Calculated properties

1. IrCu [I41/amd]: rev-vdW-DF2 volume of the conventional unit cell 105.4 Å³, number of atoms in the cell 8
2. Ti<sub>2</sub>VO<sub>6</sub> [Pnnm, orthorhombic]: PBEsol cell volume V (Z = 2) 191.0 Å³, volume per atom 10.61 Å³
3. ordered Mg<sub>0.25</sub>Hg<sub>0.75</sub>S [P-43m, cubic]: rSCAN cell volume 201.2 Å³, number of atoms in the cell 8
4. Cu<sub>2</sub>Al<sub>3</sub> [P-3m1, trigonal]: EAM (force field) volume of the unit cell (Z = 1) 79.78 Å³
5. Zr<sub>6</sub>Nb<sub>3</sub>C<sub>2</sub>N<sub>7</sub> [P-6m2, hexagonal]: r2SCAN unit-cell volume 212.0 Å³, number of atoms in the cell 18, volume per atom 11.78 Å³
6. Co<sub>4</sub>PtNi [Pmm2, orthorhombic]: r2SCAN volume of the conventional unit cell (6 atoms) 69.67 Å³
7. LuZr2N3 [P-3m1]: optB88-vdW volume of the conventional unit cell 75.31 Å³, number of atoms in the cell 6, volume per atom 12.55 Å³
8. Ag<sub>2</sub>Al [P2<sub>1</sub>/m, monoclinic]: HISS unit cell volume (Z = 2) 100.9 Å³
9. IrGe [Pnma, orthorhombic]: MACE-MPA-0 (a learned potential that was trained on PBE), at its own relaxed structure and not DFT's conventional cell volume 127.4 Å³, number of atoms in the cell 8
10. LiNiO2 [Pmmn]: r2SCAN+U unit cell volume 66.80 Å³, number of atoms in the cell 8
11. Hg3Zn3TeS2Se3 [P31m]: PBE cell volume 319.5 Å³, number of atoms in the cell 12
12. GaSbSe [P3m1, trigonal]: r2SCAN+D4 unit-cell volume (9 atoms) 246.2 Å³
13. Cu<sub>4</sub>Ag<sub>4</sub>Ge [I4/mmm, tetragonal]: HISS unit cell volume (18 atoms) 272.7 Å³
14. Li<sub>2</sub>H<sub>4</sub>O<sub>2</sub>BrCl [P2<sub>1</sub>/m, monoclinic]: SevenNet-0 (machine-learned potential) conventional cell volume (20 atoms) 246.8 Å³
15. Li<sub>4</sub>Ti<sub>5</sub>Fe<sub>3</sub>O<sub>16</sub> [Cm, monoclinic]: PBE+U cell volume 591.9 Å³, number of atoms in the cell 56
16. ZrAu<sub>2</sub>Al [P6<sub>3</sub>/mmc, hexagonal]: PBEsol conventional cell volume 145.1 Å³, number of atoms in the cell 8
17. V<sub>6</sub>CN [P-1, triclinic]: r2SCAN unit-cell volume 91.84 Å³, number of atoms in the cell 8, volume per atom 11.48 Å³
18. SnTe [Pnma, orthorhombic]: r2SCAN+rVV10 cell volume 257.7 Å³, number of formula units Z 4
19. WTi<sub>2</sub>VO<sub>8</sub> [Cmmm, orthorhombic]: r2SCAN (remark: not the ground state) cell volume V (Z = 2) 255.8 Å³, volume per atom 10.66 Å³
20. Sb<sub>2</sub>Se<sub>2</sub>Te [R3m, rhombohedral]: PET-MAD-S 1.6+D3(BJ) (machine-learned potential) unit cell volume (hexagonal axes, 15 atoms) 433.4 Å³
21. Zn<sub>5</sub>Si<sub>3</sub>P<sub>6</sub>Te<sub>2</sub> [I-43m, cubic]: r2SCANh cell volume (64 atoms) 1333 Å³, volume per atom 20.83 Å³
22. YBiO<sub>4</sub> [C2/c, monoclinic]: r2SCAN+rVV10 volume of the unit cell (Z = 4) 313.2 Å³
23. As<sub>2</sub>Se<sub>3</sub> [Pnma, orthorhombic]: rVV10 unit cell volume (20 atoms) 515.7 Å³
24. BaSrNi2Si2 [Imma]: BEEF-vdW cell volume V (24 atoms) 609.2 Å³, volume per atom 25.39 Å³
25. CaScGaO<sub>4</sub> [Pnma, orthorhombic]: HSE06 volume of the conventional unit cell (28 atoms) 306.9 Å³, volume per atom 10.96 Å³
26. B20 CoSi: GFN1-xTB (tight binding) unit cell volume 91.94 Å³, number of atoms in the cell 8, volume per atom 11.49 Å³
27. Ba<sub>2</sub>Sn [Pnma, orthorhombic]: PBE unit cell volume 540.6 Å³, number of formula units Z 4, volume per atom 45.05 Å³
28. Sn5MgO6 [P4mm]: r2SCAN+D3(BJ) unit cell volume (Z = 1) 207.6 Å³
29. Cs<sub>3</sub>CoF<sub>6</sub> [Fm-3m, cubic]: SevenNet-0 (machine-learned potential) (remark: not the ground state) volume of the conventional unit cell 842.9 Å³, number of atoms in the cell 40
30. Hf<sub>3</sub>ZrTi<sub>4</sub>Pd<sub>4</sub> [I4mm, tetragonal]: PBEsol unit cell volume 414.7 Å³, number of formula units Z 2
31. B2 NiMn: MACE-MPA-0 (machine-learned potential) unit cell volume 25.26 Å³, number of formula units Z 1, volume per atom 12.63 Å³
32. KLiBe<sub>2</sub>F<sub>6</sub> [P1, triclinic]: r2SCAN+rVV10 unit cell volume 121.6 Å³, number of formula units Z 1, volume per atom 12.16 Å³